{"compound": "Au2 Pd1 Pt1", "space_group": "R3m", "method": "r2SCAN", "Re ε_r at 633 nm wavelength": -11, "imaginary permittivity ε″ at 633 nm": 21}